Calculated properties

Formula; Symmetry; Functional; Result
ordered Ba0.5Sr0.5ZrO3; P4/mmm; rigid-ion Morse (force field); "unit cell volume 145.8 Å³; number of atoms in the cell 10; volume per atom 14.58 Å³"
CdLa3O; Pm-3m; SCAN; unit cell volume (5 atoms) 129.8 Å³
In4SnSe7; Pc; r2SCAN+rVV10; "unit cell volume 744.2 Å³; number of formula units Z 2; volume per atom 31.01 Å³"
RuGa2Al6; P-62m; PBEsol; "unit cell volume 142.5 Å³; number of atoms in the cell 9"
RuXeF7; P21/c; r2SCAN+rVV10; "unit cell volume 589.0 Å³; number of atoms in the cell 36; volume per atom 16.36 Å³"
Si2GeC; Cm; PET-OMat-S (machine-learned potential); "unit cell volume 259.1 Å³; number of formula units Z 4"
SrIn2SnO6; R-3; r²SCAN; "unit cell volume (hexagonal axes) 469.7 Å³; number of formula units Z 3; volume per atom 15.66 Å³"
Cu2MnVS4; Pm; r²SCAN; "unit cell volume 133.0 Å³; number of formula units Z 1"
K2SrSn4; P21/m; r²SCAN; unit cell volume (14 atoms) 531.6 Å³
perovskite gadolinium nickelate; Pnma; r2SCAN+U; unit cell volume (20 atoms) 217.0 Å³
disilver trioxide; Fdd2; PBEsol; "unit cell volume 495.2 Å³; number of formula units Z 8"
BaAs2; Pc; r²SCAN; "unit cell volume 543.2 Å³; number of formula units Z 6"